DFT results

In$_{3}$B$_{2}$NAs$_{4}$ (R3m); DFT-PBEsol; lowest optical phonon at the zone centre (negative if imaginary): 28.13 cm⁻¹
Cd$_{2}$HgMgS$_{4}$ (Pmm2); DFT-PBEsol; lowest optical phonon at the zone centre (negative if imaginary): 32.02 cm⁻¹